Calculated properties

Sc3In3Al2N8 (P2/m) by DFT-r2SCAN → conventional cell volume 177.8 Å³, number of atoms in the cell 16
VMnAl (I4mm) by DFT-r2SCAN → conventional cell volume (Z = 2) 75.66 Å³, volume per atom 12.61 Å³
PbHgS2 (P3m1) by optB88-vdW → conventional cell volume 126.1 Å³, number of atoms in the cell 4
Ta2GaB (R3m) by DFT-PBEsol → conventional cell volume (hexagonal axes, 12 atoms) 175.9 Å³
BiRh3O6 (C2/m) by DFT-r2SCAN → conventional cell volume (Z = 2) 263.2 Å³, volume per atom 13.16 Å³
Pb4Ge3Sn (Cm) by DFT-r2SCAN → conventional cell volume (16 atoms) 495.5 Å³
Sn4PbS2Se3 (Imm2) by PET-OMat-S (machine-learned potential) → conventional cell volume (20 atoms) 545.4 Å³
Hf5Zn3 (P4/mmm) by DFT-r2SCAN → conventional cell volume (8 atoms) 152.4 Å³
Sc3Cu2Al (P4/mmm) by DFT-r2SCAN → conventional cell volume (Z = 1) 106.7 Å³
CaBeSiO4 (P1) by DFT-r2SCAN → conventional cell volume 308.0 Å³, number of atoms in the cell 28
Cs6InP3 (P21/m) by r2SCAN+rVV10 → conventional cell volume 738.6 Å³, number of atoms in the cell 20
TiSnPtS6 (R3) by DFT (LDA) → conventional cell volume (hexagonal axes, 27 atoms) 529.6 Å³, volume per atom 19.62 Å³
titanium aluminide (TiAl) (P4/nmm) by DFT-r2SCAN → conventional cell volume (4 atoms) 65.30 Å³
NbVMo3 (Cmcm) by PET-MAD-S 1.6 (machine-learned potential) → conventional cell volume 313.0 Å³, number of atoms in the cell 20, volume per atom 15.65 Å³
Pd2Cu2Zn3Sn (R-3m) by r2SCAN+rVV10 → conventional cell volume (hexagonal axes) 341.3 Å³, number of formula units Z 3
VAu5BeSb3 (Cm) by r2SCAN+rVV10 → conventional cell volume (Z = 16) 3149 Å³
Zr2ZnN (C2/m) by DFT-r2SCAN → conventional cell volume 128.6 Å³, number of formula units Z 2, volume per atom 16.07 Å³
Nb2WMo3 (Cmm2) by DFT-r2SCAN → conventional cell volume 196.8 Å³, number of atoms in the cell 12, volume per atom 16.40 Å³
Nd2PtSi2 (C2/m) by DFT-r2SCAN → conventional cell volume (20 atoms) 453.0 Å³
Cd6ZnSe3Te4 (R3m) by Stillinger-Weber (force field) → conventional cell volume (hexagonal axes) 1277 Å³, number of formula units Z 3
FrBe2BO3F2 (R32) by DFT-r2SCAN → conventional cell volume (hexagonal axes) 380.1 Å³, number of formula units Z 3
Li3SbS4 (Pmn21) by DFT-r2SCAN → conventional cell volume (Z = 2) 351.2 Å³, volume per atom 21.95 Å³
Ni2In-type dicobalt germanide by rev-vdW-DF2 → conventional cell volume 69.28 Å³, number of formula units Z 2, volume per atom 11.55 Å³
Ba8PtN2 (C2/c) by r2SCAN+rVV10 → conventional cell volume (44 atoms) 2178 Å³, volume per atom 49.49 Å³